First-principles data

r²SCAN gives MgPtCuAl (F-43m) an electronic density of states at the Fermi level N(E_F) of 0.28 per eV per atom.
r²SCAN gives Y5ScAl6 (Immm) an electronic density of states at the Fermi level N(E_F) of 0.34 per eV per atom.
r²SCAN gives Rh5GaAl4 (P4/mmm) an electronic density of states at the Fermi level N(E_F) of 0.21 per eV per atom.
r²SCAN predicts that Ti4NiSb2 (I4/mcm) has an electronic density of states at the Fermi level N(E_F) of 0.51 per eV per atom.
r²SCAN predicts that BiPdPtO6 (P-31c) has an electronic density of states at the Fermi level N(E_F) of 0.23 per eV per atom.
r²SCAN predicts that PtAgZn2 (Pmmm) has an electronic density of states at the Fermi level N(E_F) of 0.28 per eV per atom.
r²SCAN predicts that Hf2CuSi2 (C2/m) has an electronic density of states at the Fermi level N(E_F) of 0.36 per eV per atom.
r²SCAN gives Yb3GeO (Pnma) an electronic density of states at the Fermi level N(E_F) of 0.29 per eV per atom.
r²SCAN predicts that Rh2InSi (P4/mmm) has an electronic density of states at the Fermi level N(E_F) of 0.28 per eV per atom.
r²SCAN predicts that SrMg6Ga4 (P-6m2) has an electronic density of states at the Fermi level N(E_F) of 0.29 per eV per atom.
r2SCAN+rVV10 predicts that CdBiSb (P-1) has an electronic density of states at the Fermi level N(E_F) of 0.28 per eV per atom.
r²SCAN gives Ca6AuIn2 (P42/mnm) an electronic density of states at the Fermi level N(E_F) of 0.33 per eV per atom.
r2SCAN+rVV10 gives Ca8As5S (I-4) an electronic density of states at the Fermi level N(E_F) of 0.47 per eV per atom.
r²SCAN gives SmPd2Si2 (I4/mmm) an electronic density of states at the Fermi level N(E_F) of 0.41 per eV per atom.
r²SCAN gives Ca3ZnSc3S8 (R-3m) an electronic density of states at the Fermi level N(E_F) of 0.23 per eV per atom.
r²SCAN predicts that CaAl2Ge2 (P63/mmc) has an electronic density of states at the Fermi level N(E_F) of 0.11 per eV per atom.
r²SCAN predicts that BaAu2GaGe (P4/nmm) has an electronic density of states at the Fermi level N(E_F) of 0.47 per eV per atom.
r²SCAN predicts that EuPt4Hg (F-43m) has an electronic density of states at the Fermi level N(E_F) of 0.87 per eV per atom.
r²SCAN gives CaLaPdZn (Amm2) an electronic density of states at the Fermi level N(E_F) of 0.75 per eV per atom.
r²SCAN gives Mn7PtN2 (P4/mmm) an electronic density of states at the Fermi level N(E_F) of 0.50 per eV per atom.
r²SCAN gives Mg5Pd3 (I4/mcm) an electronic density of states at the Fermi level N(E_F) of 0.37 per eV per atom.
r²SCAN gives Y5IrAu4 (P4/mmm) an electronic density of states at the Fermi level N(E_F) of 0.58 per eV per atom.
r²SCAN gives YAu2Al2 (P4/nmm) an electronic density of states at the Fermi level N(E_F) of 0.40 per eV per atom.
r²SCAN predicts that La2IrPt3Sb4 (P-4m2) has an electronic density of states at the Fermi level N(E_F) of 0.38 per eV per atom.
r²SCAN predicts that Ta2Fe3Ge (P63/mmc) has an electronic density of states at the Fermi level N(E_F) of 0.88 per eV per atom.
r²SCAN gives ScMn4Si2 (Cmmm) an electronic density of states at the Fermi level N(E_F) of 0.35 per eV per atom.
r²SCAN predicts that SrMgAu4Al2 (R-3m) has an electronic density of states at the Fermi level N(E_F) of 0.31 per eV per atom.
r²SCAN gives YbFe4Ge2 (P42/mnm) an electronic density of states at the Fermi level N(E_F) of 0.70 per eV per atom.
r2SCAN+U predicts that AgNiAuO4 (Imma) has an electronic density of states at the Fermi level N(E_F) of 0.38 per eV per atom.
r²SCAN predicts that La8ZnGa2 (C2/m) has an electronic density of states at the Fermi level N(E_F) of 0.95 per eV per atom.
r2SCAN+rVV10 predicts that KCuPaSe4 (P21/m) has an electronic density of states at the Fermi level N(E_F) of 0.12 per eV per atom.
r²SCAN gives CuAgZn3 (Pnma) an electronic density of states at the Fermi level N(E_F) of 0.22 per eV per atom.